Simulation summary

r2SCAN+rVV10 predicts that Cu₂HgO₄Sn₂ (Pm) has a density of 8.66 g/cm³, a formation energy ΔEcp relative to the most competing phases of 84 meV atom⁻¹, an E_coh of 4.26 eV/atom and a DOS at the Fermi level of 0.11 per eV per atom.
GGA-PBEsol predicts that Se at the S position (Se_S) (site 3 of 3) in STe (P1) (1 out of 12) has an a-axis length of 4.068 Å, a b lattice parameter of 4.168 Å, a cell length c of 10.52 Å, a d_avg (doped site to nearest atom) of 2.298 Å and a relative variation of the volume per atom of 0.335 %.
HISS predicts that AlLuPd (Pnma) (-3% [001] uniaxial strain) has a calculated band gap of 0.00 eV.
r²SCAN gives AuIn₈Sc₂ (P4/mmm) a calculated band gap of 0.00 eV.
r²SCAN gives Cu4GeP8 (I41/a) a mean Bader charge on copper atoms of 0.30 e, a mean Bader charge on germanium atoms of 0.75 e and a mean Bader charge on phosphorus atoms of -0.25 e.
r²SCAN predicts that AlCo₂Ti₃ (P4/mmm) has an interband ε2 averaged over 800–2500 nm of 31.
r2SCAN+rVV10 predicts that rock-salt KH(100) with a delafossite PtCoO₂(0001) overlayer (remark: this method failed a lab check: work of separation) has an interfacial work of separation of 2.07 J/m2.
r²SCAN gives BaAu3Ga2 (P6/mmm) a lowest optical phonon frequency at Γ (imaginary shown as negative) of 28.69 cm⁻¹.
Eliashberg theory (on r2SCAN's linear response, with PBEsol's spin-orbit correction) predicts that PaGe2 (Cmmm) (spin-orbit: if heavy) has a superconducting transition temperature from isotropic Eliashberg theory of 1.3 K, an anisotropic Migdal–Eliashberg critical temperature Tc (r²SCAN, SOC-corrected where applicable) of 2.8 K, a dimensionless e-ph coupling constant of 0.52, a logarithmic average phonon frequency ω_log in r2SCAN, including any spin-orbit correction of 13.8 meV, an electronic heat capacity coefficient calculated with r2SCAN, after any correction for spin-orbit interaction of 12.11 mJ/(mol K²) and an intrinsic London penetration depth from r²SCAN, with any correction for spin-orbit coupling of 86 nm.
r2SCAN+rVV10 predicts that BaS₂Se (C2/c) has a second-order elastic constant C11 of 42.8 GPa, a second-order elastic constant C12 of 25.3 GPa, a second-order elastic constant C13 of 15.1 GPa, a second-order elastic constant C22 of 34.3 GPa, a second-order elastic constant C23 of 12.6 GPa and a second-order elastic constant C33 of 52.8 GPa.
HSE gives MnO₅SiSr (C2/c) a calculated smallest direct gap of 3.11 eV.
r²SCAN predicts that AlOSc₂Zr (P4/mmm) has an O-site Vzz of 2.31 ×10²¹ V/m², an O quadrupolar asymmetry parameter ηQ of 0.00, an unsigned quadrupole coupling constant (QCC) of O of 1.43 MHz and an O NQR frequency ν_NQR (highest line) of 0.429 MHz.
r2SCAN+SOC gives n-type carriers in antifluorite Na₂S a maximum power factor divided by relaxation time at room temperature of 2.3 ×10¹⁰ W/(m K² s), a maximum power factor divided by relaxation time at 600 K of 6.3 ×10¹⁰ W/(m K² s) and a maximum power factor divided by relaxation time at 900 K of 11 ×10¹⁰ W/(m K² s).
r²SCAN predicts that As₂S₅Sr₂ (Pca2₁) has a nearest-neighbour bond length d(As–S) of 2.20 Å and a nearest-neighbour bond length d(Sr–S) of 3.03 Å.
HSE gives Al₂GaIr₂PdTi₃ (Amm2) a calculated band gap of 0.00 eV.
r2SCAN+rVV10 predicts that C₁₈H₁₃N₃O (P1̄) has an average Bader volume of C of 10.1 Å^3, an average Bader volume of H of 6.5 Å^3, an average Bader volume of O of 17.2 Å^3 and an average Bader volume of N of 13.3 Å^3.